{"formula": "monoclinic ordered Rb0.5K1.5NpSe3", "sg": "C2/m", "xc": "r2SCAN+rVV10", "E_above_hull [meV atom⁻¹]": 46, "cohesive energy [eV/atom]": 4.05, "ρ [g/cc]": 5.06, "E_form (SOC) [eV/atom]": -1.575}
{"formula": "B2 TiAu", "sg": "Pm-3m", "case": "at 2.5 gigapascals", "xc": "AM05", "theoretical bandgap energy [eV]": 0.00}
{"formula": "orthorhombic Cu3Zn5", "sg": "Cmmm", "case": "at the lattice parameters of Pt3Zn5", "xc": "DFT (LDA)", "theoretical bandgap energy [eV]": 0.00}
{"formula": "triclinic ordered Sr2MgW0.8Mo0.2O6", "sg": "P-1", "xc": "DFT-r2SCAN", "W 5d orbital occupancy per atom": 3.1, "normalized first moment of the occupied W 5d projected density of states about the VBM [eV]": -4.17, "Mo 4d orbital occupancy per atom": 3.3, "normalized first moment of the occupied Mo 4d projected density of states about the VBM [eV]": -4.18, "O 2p orbital occupancy per atom": 5.1, "normalized first moment of the occupied O 2p projected density of states about the VBM [eV]": -2.05}
{"formula": "amorphous SiO2/largely crystalline HfO2 with an oxide layer of Pm", "xc": "DFT-r2SCAN", "remark": "a learned potential made the glass", "Vt shift [V]": -0.532, "thickness added by the inserted layer [Å]": 2.658, "energy relative to the crystalline oxide, normalised per cation [eV]": -0.294}
{"formula": "monoclinic NaDyNiWO6", "sg": "P21", "xc": "r2SCAN+U", "principal component of the electric field gradient at the sodium site [×10²¹ V/m²]": -0.72, "asymmetry parameter η of the Na EFG tensor": 0.73, "Na NQCC (absolute value) [MHz]": 1.80, "highest pure quadrupole resonance frequency of sodium [MHz]": 0.978, "principal component of the electric field gradient at the nickel site [×10²¹ V/m²]": -1.05, "asymmetry parameter η of the Ni EFG tensor": 0.62}
{"formula": "RbICl2", "sg": "R-3m", "xc": "DFT-PBEsol", "bulk modulus K [GPa]": 12}
{"formula": "tetragonal VGaAl2", "sg": "I-4m2", "xc": "DFT-r2SCAN", "atomic volume [Å^3/atom]": 14.3}
{"formula": "chalcopyrite In0.5Ga0.5P", "case": "conduction-band electrons", "xc": "r2SCAN with spin–orbit coupling", "thermoelectric power at room temperature and a carrier density of 1e+18 cm⁻³ [uV/K]": -212, "thermoelectric power at room temperature and a carrier density of 1e+19 cm⁻³ [uV/K]": -73, "thermoelectric power at room temperature and a carrier density of 1e+20 cm⁻³ [uV/K]": -101}
{"formula": "zirconium-oxygen glass (33.3 at.% Zr and 66.7 at.% O)", "case": "Cd(Zr) center, site average", "xc": "DFT-HSE06", "remark": "this method failed its lab check; a learned potential made the glass", "(0/−) thermodynamic transition level above the valence band edge [eV]": 2.18, "(0/−) thermodynamic transition level below the conduction band edge [eV]": 3.03, "(−/2−) thermodynamic transition level above the valence band edge [eV]": 1.24, "(−/2−) thermodynamic transition level below the conduction band edge [eV]": 3.97, "(0/2−) thermodynamic transition level above the valence band edge [eV]": 1.71, "(0/2−) thermodynamic transition level below the conduction band edge [eV]": 3.50}
{"formula": "hexagonal RaAg", "sg": "P63/mmc", "xc": "r2SCAN+rVV10", "bulk modulus K [GPa]": 16}
{"formula": "rhombohedral Y6TaO12", "sg": "R-3", "xc": "MACE-MPA-0 (machine-learned potential)", "G_VRH [GPa]": 64.83, "modulus of elasticity (Hill average) [GPa]": 169.0, "c11 [GPa]": 228.7, "c12 [GPa]": 104.2, "c13 [GPa]": 93.46, "c33 [GPa]": 248.1}
{"formula": "cubic ordered CdSe0.25S0.75", "sg": "P-43m", "case": "wavelength: 405, thickness: 500, diameter: 20, bias: 1.2, gap: HSE06, bands: semilocal, shift: 0.51", "xc": "a photodiode's simulation (drift-diffusion from r2SCAN+rVV10 and HSE06, with an input set by hand)", "remark": "with an input set by hand", "photodiode 3 dB bandwidth [GHz]": 31.11, "quantum efficiency at a wavelength of 405 nm [%]": 96, "product of 3 dB bandwidth and QE [GHz]": 29.89, "photocurrent density at saturation [A/cm²]": 6915.5}
{"formula": "cubic BaLaMg4", "sg": "F-43m", "xc": "DFT-r2SCAN", "atomic volume [Å^3/atom]": 30.9}
{"formula": "monoclinic Hg2P3Cl", "sg": "C2/c", "case": "at T = 300 K", "xc": "DFT-r2SCAN", "frequency at which the normalised accumulated lattice thermal conductivity reaches 50% [cm⁻¹]": 39, "frequency at which the normalised accumulated lattice thermal conductivity reaches 90% [cm⁻¹]": 186}
{"formula": "Cs4Na2AsP", "sg": "P-6m2", "xc": "DFT-PBEsol", "atomic volume [Å^3/atom]": 37.9}